{"compound": "AgAlCr4S8", "space_group": "F-43m", "method": "r2SCAN", "chromium electric field gradient (V_zz) [×10²¹ V/m²]": -0.59, "η of the EFG at Cr": 0.34, "Cr quadrupolar coupling magnitude [MHz]": 2.14, "highest zero-field quadrupole resonance frequency of the Cr nuclei [MHz]": 1.09}
{"compound": "Ag2Au2Sb", "space_group": "P4/mbm", "method": "r2SCAN", "silver electric field gradient (V_zz) [×10²¹ V/m²]": -3.65, "η of the EFG at Ag": 0.97, "antimony electric field gradient (V_zz) [×10²¹ V/m²]": -6.42, "η of the EFG at Sb": 0.00, "Sb quadrupolar coupling magnitude [MHz]": 84.3, "highest zero-field quadrupole resonance frequency of the Sb nuclei [MHz]": 25.3}
{"compound": "Nb3ZnN", "space_group": "Cmcm", "method": "r2SCAN", "zinc electric field gradient (V_zz) [×10²¹ V/m²]": -3.72, "η of the EFG at Zn": 0.82, "Zn quadrupolar coupling magnitude [MHz]": 11.0, "highest zero-field quadrupole resonance frequency of the Zn nuclei [MHz]": 2.99, "nitrogen electric field gradient (V_zz) [×10²¹ V/m²]": -1.29, "η of the EFG at N": 0.49}
{"compound": "CsK5Ru2O9", "space_group": "Pnma", "method": "r2SCAN", "cesium electric field gradient (V_zz) [×10²¹ V/m²]": 6.44, "η of the EFG at Cs": 0.63, "Cs quadrupolar coupling magnitude [MHz]": 0.534, "highest zero-field quadrupole resonance frequency of the Cs nuclei [MHz]": 0.110}
{"compound": "Sc3PdGaAl2Ge2", "space_group": "Amm2", "method": "r2SCAN", "germanium electric field gradient (V_zz) [×10²¹ V/m²]": -7.68, "η of the EFG at Ge": 0.47, "Ge quadrupolar coupling magnitude [MHz]": 36.4, "highest zero-field quadrupole resonance frequency of the Ge nuclei [MHz]": 5.96}
{"compound": "scheelite YNbO4", "method": "r2SCAN", "yttrium electric field gradient (V_zz) [×10²¹ V/m²]": -1.78, "η of the EFG at Y": 0.00, "niobium electric field gradient (V_zz) [×10²¹ V/m²]": 8.32, "η of the EFG at Nb": 0.00, "Nb quadrupolar coupling magnitude [MHz]": 64.4, "highest zero-field quadrupole resonance frequency of the Nb nuclei [MHz]": 10.7}
{"compound": "BaYBS4", "space_group": "P21/m", "method": "r2SCAN", "barium electric field gradient (V_zz) [×10²¹ V/m²]": 7.29, "η of the EFG at Ba": 0.16, "Ba quadrupolar coupling magnitude [MHz]": 41.6, "highest zero-field quadrupole resonance frequency of the Ba nuclei [MHz]": 20.9, "yttrium electric field gradient (V_zz) [×10²¹ V/m²]": -5.93, "η of the EFG at Y": 1}
{"compound": "LiBi2RuO6", "space_group": "P21/c", "method": "r2SCAN", "lithium electric field gradient (V_zz) [×10²¹ V/m²]": -0.07, "η of the EFG at Li": 0.85, "Li quadrupolar coupling magnitude [MHz]": 0.068, "highest zero-field quadrupole resonance frequency of the Li nuclei [MHz]": 0.038, "bismuth electric field gradient (V_zz) [×10²¹ V/m²]": -9.16, "η of the EFG at Bi": 0.59}